Simulation summary

MnAt2 [C2/m]; rVV10; unit cell volume: 217.8 Å³; number of atoms in the cell: 6
Ga2Te5 [I4/m]; DFT (PBE); unit cell volume: 465.8 Å³; number of formula units Z: 2
Al3As2P [Cmc21]; PBE+D3; unit cell volume (Z = 4): 542.2 Å³
Sn2Si3 [Cm]; DFT (PBE); unit cell volume (20 atoms): 528.2 Å³; volume per atom: 26.41 Å³
chalcopyrite TlCuS2 [I-42d]; r2SCAN meta-GGA; unit cell volume: 356.5 Å³; number of atoms in the cell: 16; volume per atom: 22.28 Å³
Hf4RhIn [P4/mmm]; rev-vdW-DF2; unit cell volume (Z = 1): 122.8 Å³; volume per atom: 20.46 Å³
K2AuP [Cmcm]; PET-MAD-S 1.6+D3(BJ) (machine-learned potential); unit cell volume (Z = 4): 429.8 Å³; volume per atom: 26.86 Å³
AcHgO6I [P312]; SCAN+rVV10; unit cell volume: 139.5 Å³; number of atoms in the cell: 9